Computed values

Compound  Symmetry  Functional  Result
Ba4Co3NbO12  P1  r²SCAN+U  u_rms(Nb) along a at 298 K 0.057 Å; rms displacement u_rms of Nb along [010] at T = 298 K 0.056 Å; rms thermal displacement of Nb atoms parallel to c at 298 K 0.056 Å; u_rms(O) along a at 298 K 0.078 Å; rms displacement u_rms of O along [010] at T = 298 K 0.079 Å; rms thermal displacement of O atoms parallel to c at 298 K 0.079 Å
MnPtSnO6  P42nm  r²SCAN+U  rms thermal displacement of O atoms parallel to c at 298 K 0.059 Å; root mean square atomic displacement (O, ⊥ c, 298 K) 0.084 Å
MnZrSe4  C2/m  r²SCAN+rVV10  u_rms(Se) along a at 298 K 0.110 Å; rms displacement u_rms of Se along [010] at T = 298 K 0.096 Å; rms thermal displacement of Se atoms parallel to c at 298 K 0.101 Å
MgAl2O4  Cmcm  r2SCAN  u_rms(O) along a at 298 K 0.061 Å; rms displacement u_rms of O along [010] at T = 298 K 0.059 Å; rms thermal displacement of O atoms parallel to c at 298 K 0.061 Å
Ni2GeSi  P21/m  r2SCAN  u_rms(Si) along a at 298 K 0.071 Å; rms displacement u_rms of Si along [010] at T = 298 K 0.072 Å; rms thermal displacement of Si atoms parallel to c at 298 K 0.074 Å
SrCaLaSbO6  Pc  r2SCAN  u_rms(La) along a at 298 K 0.076 Å; rms displacement u_rms of La along [010] at T = 298 K 0.075 Å; rms thermal displacement of La atoms parallel to c at 298 K 0.075 Å; u_rms(Sb) along a at 298 K 0.056 Å; rms displacement u_rms of Sb along [010] at T = 298 K 0.056 Å; rms thermal displacement of Sb atoms parallel to c at 298 K 0.055 Å
LiDyP4O12  C2/c  r2SCAN  u_rms(Li) along a at 298 K 0.120 Å; rms displacement u_rms of Li along [010] at T = 298 K 0.102 Å; rms thermal displacement of Li atoms parallel to c at 298 K 0.116 Å; u_rms(Dy) along a at 298 K 0.074 Å; rms displacement u_rms of Dy along [010] at T = 298 K 0.073 Å; rms thermal displacement of Dy atoms parallel to c at 298 K 0.073 Å
CsTbS2  R-3m  r²SCAN+rVV10  rms thermal displacement of Cs atoms parallel to c at 298 K 0.112 Å; root mean square atomic displacement (Cs, ⊥ c, 298 K) 0.131 Å; rms thermal displacement of Tb atoms parallel to c at 298 K 0.092 Å; root mean square atomic displacement (Tb, ⊥ c, 298 K) 0.083 Å; rms thermal displacement of S atoms parallel to c at 298 K 0.093 Å; root mean square atomic displacement (S, ⊥ c, 298 K) 0.093 Å